| compound | symmetry | system | functional | ρ × λ parallel to the c axis [10⁻¹⁶ Ω m²] |
|---|---|---|---|---|
| Ti2RuC2N | P-3m1 | on the lattice of HfTi2C2N | PBEsol | 6.763 |